* amorphous Si72Y28 oxynitride with 23% N: r²SCAN+rVV10 (remark: a learned potential made the glass) phonon entropy Sph (T = 300 K) 1.79 k_B per atom, zero point energy EZP 94.8 meV per atom
* CrNi15Sb4 (P4/mmm): DFT (r2SCAN) E_hull 38 meV per atom, cohesive energy per atom 4.24 eV per atom, D(EF) 0.75 per eV per atom, Sommerfeld parameter γ from the bare DOS at EF 35.2 mJ/(mol K²), volumetric mass density 9.61 g/cm^3, ΔEf with SOC -0.062 eV per atom